DFT results

When λ-BO3Pr is calculated with hybrid DFT (HSE06) (remark: 4f levels left out), the calculated smallest direct gap is 6.36 eV and the calculated band gap including spin-orbit coupling is 6.35 eV.

When PoO(SeO3) (Ima2) is calculated with hybrid DFT (HSE06), the calculated smallest direct gap is 4.39 eV, the calculated band gap including spin-orbit coupling is 3.26 eV and the calculated smallest direct gap including spin–orbit coupling (SOC) is 3.42 eV.

When Br6Cd2Mn (#162) is calculated with hybrid DFT (HSE06), the calculated smallest direct gap is 3.92 eV.

When Rb2CrU2Se6 (C2/m) is calculated with hybrid DFT (HSE06), the calculated smallest direct gap is 0.56 eV.

We ran DFT (r2SCAN) on pyrite-type OsS2 (Pa-3) and found that its calculated smallest direct gap is 0.43 eV.

When FeInNpO6 (#102) is calculated with r2SCAN+U, the calculated smallest direct gap is 1.77 eV and the calculated band gap including spin-orbit coupling is 1.66 eV.

When K5Pb2F13 (C2/m) is calculated with hybrid DFT (HSE06), the calculated smallest direct gap is 4.96 eV, the calculated band gap including spin-orbit coupling is 4.98 eV and the calculated smallest direct gap including spin–orbit coupling (SOC) is 4.99 eV.

We ran hybrid DFT (HSE06) on Cs2Bi2O5 (P1) and found that its calculated smallest direct gap is 3.60 eV, its calculated band gap including spin-orbit coupling is 3.35 eV, its crystallographic density Dx is 5.97 g/cc and its signed distance to the hull of all other phases (positive above) is 14 meV atom⁻¹.

When Cs5SiAs3 (Pnma) is calculated with hybrid DFT (HSE06), the calculated smallest direct gap is 1.53 eV and the calculated band gap including spin-orbit coupling is 1.34 eV.

We ran hybrid DFT (HSE06) on chalcopyrite-type BeP2Si and found that its calculated smallest direct gap is 1.87 eV.

When SrAg2CrF8 (P2/m) is calculated with hybrid DFT (HSE06), the calculated smallest direct gap is 0.60 eV.

When CoIrRbS3 (#11) is calculated with hybrid DFT (HSE06), the calculated smallest direct gap is 2.16 eV and the calculated band gap including spin-orbit coupling is 2.13 eV.

When F7PbYb (#4) is calculated with hybrid DFT (HSE06), the calculated smallest direct gap is 4.97 eV.

When Mg3N6PuZr2 (#12) is calculated with hybrid DFT (HSE06), the calculated smallest direct gap is 1.81 eV.

We ran HSE06+D3 on AsS6Sb3 (#26) and found that its calculated smallest direct gap is 1.39 eV, its calculated band gap including spin-orbit coupling is 1.35 eV, its crystallographic density Dx is 4.72 g/cc and its signed distance to the hull of all other phases (positive above) is 17 meV atom⁻¹.

When Be2TeSe (I-42d) is calculated with hybrid DFT (HSE06), the calculated smallest direct gap is 2.94 eV and the calculated band gap including spin-orbit coupling is 2.73 eV.

When C14H11O4Rb (#15) is calculated with r2SCAN+rVV10, the calculated smallest direct gap is 3.86 eV.

When AlBaLaS4 (#11) is calculated with hybrid DFT (HSE06), the calculated smallest direct gap is 2.86 eV and the calculated band gap including spin-orbit coupling is 2.61 eV.

We ran hybrid DFT (HSE06) on C10H10Br2Cl4CoN2 (P-1) and found that its calculated smallest direct gap is 3.39 eV.

When Na2MnHfS4 (P2/m) is calculated with hybrid DFT (HSE06), the calculated smallest direct gap is 1.55 eV and the calculated band gap including spin-orbit coupling is 1.52 eV.

When BrMg2P (#166) is calculated with hybrid DFT (HSE06), the calculated smallest direct gap is 2.25 eV and the calculated band gap including spin-orbit coupling is 1.84 eV.

When AgFr2I6Sb (#225) is calculated with hybrid DFT (HSE06), the calculated smallest direct gap is 2.01 eV, the calculated band gap including spin-orbit coupling is 0.78 eV and the calculated smallest direct gap including spin–orbit coupling (SOC) is 1.84 eV.

We ran hybrid DFT (HSE06) on NpS4Sn2 (#65) and found that its calculated smallest direct gap is 0.70 eV.

We ran r2SCAN+rVV10 on Bi2CuO4 (#130) and found that its calculated smallest direct gap is 1.36 eV.